Calculated properties

crystal, symmetry, functional, share of the lattice thermal conductivity that is tunnelling between modes at 300 K by the Boltzmann equation in HSE06 [%], ratio of the best direction's lattice thermal conductivity to the worst's at 300 K by the Boltzmann equation in HSE06, lattice thermal conductivity in its worst direction at 300 K by the Boltzmann equation in HSE06 [W/(m K)], "mean width of the phonons, as a share of their frequency, at 300 K by the Boltzmann equation in HSE06 [%]", mean lattice thermal conductivity in HSE06 at 300 K [W/(m K)]
LaZnPO, R3̄m, Boltzmann equation in the hybrid HSE06, 1.93, 1.62, 6.18, 2.32, 8.73